With DFT (PBEsol), we obtain for TiHf<sub>2</sub>C<sub>2</sub>N (P-3m1) an elastic constant C33 of 513.5 GPa, an elastic constant C44 of 208.2 GPa, a Drude plasma energy (mean over directions) of 5.157 eV, a Drude plasma energy (in the basal plane) of 5.670 eV, a Drude plasma energy (along c) of 3.938 eV and a resistivity times mean free path, ρλ (mean over directions) of 14.96 10⁻¹⁶ Ω m².
With DFT (PBE), we obtain for Rh<sub>2</sub>Ti (P6<sub>4</sub>22) a density of 9.46 g/cm³, an energy above competing phases of 210 meV/atom, a cohesive energy of 6.10 eV/atom and a states at Fermi level of 1.68 per eV per atom.
Calculations on a neutral vacancy on the Te sublattice (V<sub>Te</sub>) (next to 2 Sn and 1 Zr) in a sheet of SnZrTe<sub>4</sub> (36-atom simulation cell) with DFT (PBE) yield a height between the outermost atoms of 3.816 Å, a mean outward shift of the defect site's first shell of neighbours of 0.322 Å and a largest shift of a host atom of 0.460 Å.
Calculations on a sheet of PtS2 (P-3m1) (1 layer) with PET-MAD-S 1.6+D3(BJ) (machine-learned potential) yield a cleavage energy of 0.50 J/m2.